## YTiNb2S6 in P6_322, no. 182
r²SCAN results
unit-cell volume: 403.4 Å³
number of atoms in the cell: 20

## NaPbSb in P4/nmm, no. 129
PET-OMat-S (machine-learned potential) results
unit-cell volume: 207.8 Å³
number of atoms in the cell: 6